DFT results

crystal	symmetry	system	method	electronic specific heat coefficient [mJ/(mol K²)]
W₃MoC₄ (tungsten molybdenum carbide)	No. 25	-	PBEsol+DMFT	3.168
intermetallic NbAu₂Co	No. 123	fixed NbIr₂Co cell	PBEsol+DMFT	21.984